Calculated properties

Task: estimate the r2SCAN+rVV10 result for the Ir-Pt-Bi compound IrPtBi4 [P2/m].
Answer: Ir-5d N(E_F) per eV per Ir atom 0.56, Pt-5d N(E_F) per eV per Pt atom 0.23, Bi-6s N(E_F) per eV per Bi atom 0.041 and Bi-6p N(E_F) per eV per Bi atom 0.62